1. Na2AuGaF6 (C2/m), +0.5% biaxial strain in the (100) plane: HSE06 maximum first-shell Na–neighbour separation r_max 2.454 Å, (100) out-of-plane strain -0.258 %